Computed values

Task: estimate the r2SCAN result for Sr4Ga2PN [Amm2, orthorhombic].
Answer: cell volume (16 atoms) 457.2 Å³

Task: estimate the r2SCAN result for Nb2Sb24O41 [P222].
Answer: conventional cell volume (Z = 1) 1037 Å³

Task: estimate the LDA result for La2Si3 [Imm2].
Answer: unit-cell volume (10 atoms) 239.5 Å³

Task: estimate the LDA result for Cd2SeTe [P-4m2, tetragonal].
Answer: volume of the conventional unit cell 120.9 Å³ and number of atoms in the cell 4

Task: estimate the SCAN+rVV10 result for MoAl5 [P6322, hexagonal].
Answer: volume of the unit cell (12 atoms) 180.6 Å³

Q: What does LDA give for NbSSe [P-3m1, trigonal]?
A: The cell volume (Z = 2) is 116.7 Å³.

Task: estimate the rigid-ion Morse (force field) result for high-temperature barium metasilicate.
Answer: unit-cell volume 329.2 Å³, number of formula units Z 4 and volume per atom 16.46 Å³

Q: What does r²SCANh give for Zn26GaS27 [F-43m]?
A: The volume of the unit cell is 4270 Å³ and the number of formula units Z is 4.

Task: estimate the rVV10 result for C4H3BrN2 [P21/c, monoclinic].
Answer: volume of the conventional unit cell 483.1 Å³ and number of formula units Z 4

Task: estimate the AM05 result for alpha-silicon nitride.
Answer: volume of the unit cell 295.0 Å³ and number of formula units Z 4

Q: What does r2SCAN give for rock-salt magnesium selenide [Fm-3m, cubic]?
A: The unit cell volume is 163.9 Å³, the number of atoms in the cell is 8 and the volume per atom is 20.48 Å³.

Q: What does r2SCAN give for Sm2RhGe3 [P63/mmc]?
A: The conventional cell volume is 503.3 Å³, the number of formula units Z is 4 and the volume per atom is 20.97 Å³.

Q: What does LDA give for Mg4LaY [F-43m]?
A: The unit cell volume (Z = 4) is 606.8 Å³.

Task: estimate the PET-OMat-S (machine-learned potential) result for ScGaAl2N4 [P-42m, tetragonal].
Answer: unit cell volume 95.26 Å³, number of formula units Z 1 and volume per atom 11.91 Å³

Q: What does r2SCAN give for Ba3Al2O5Cl2 [I4/mmm, tetragonal]?
A: The unit cell volume is 396.5 Å³ and the number of formula units Z is 2.

Task: estimate the PBEsol+D3(BJ) result for C4H6Se2 [Fdd2, orthorhombic].
Answer: conventional cell volume (96 atoms) 1167 Å³ and volume per atom 12.16 Å³